First-principles data

Interstitial Y in YBS3O12 (space group C2/c) was studied in r²SCAN with HSE06 band edges, where its zero phonon line (hole capture at charge -3) equals 6.92 eV, its relaxation energy (hole capture at charge -3) equals 3.82 eV, its mean phonon energy (hole capture at charge -3) equals 24 meV, its lower bound on the Huang Rhys factor (hole capture at charge -3) equals 160.2, its classical barrier to nonradiative capture (hole capture at charge -3) equals 0.63 eV and its emission peak if radiative (hole capture at charge -3) equals 3.10 eV.

A missing aluminum atom in CdAl4As4Se (space group R3m) (on the 3a site, fractional coordinates 0, 0, 0.59) was studied in r²SCAN with HSE06 band edges (remark: further charges may be stable), where its zero phonon line (electron capture at charge 0) equals 1.50 eV and its relaxation energy (electron capture at charge 0) equals 1.40 eV.

Si on Mg's site in orthorhombic MgSiN2 (space group Pna21) was studied in r²SCAN with HSE06 band edges, where its zero phonon line (hole capture at charge 0) equals 3.67 eV, its relaxation energy (hole capture at charge 0) equals 1.46 eV, its mean phonon energy (hole capture at charge 0) equals 57 meV, its lower bound on the Huang Rhys factor (hole capture at charge 0) equals 25.9, its classical barrier to nonradiative capture (hole capture at charge 0) equals 0.83 eV and its emission peak if radiative (hole capture at charge 0) equals 2.21 eV.

Substitutional nitrogen on the oxygen site in Gd2S3-type yttrium oxide (Wyckoff position 4c at (0.13, 0.25, 0.78)) was studied in r²SCAN with HSE06 band edges, where its zero phonon line (electron capture at charge 0) equals 2.23 eV.